DFT results

1. orthorhombic La6BO6N3 [Cmcm]: r²SCAN elastic constant (C44) 67.1 GPa, elastic constant (C55) 29.4 GPa, elastic constant (C66) 61.1 GPa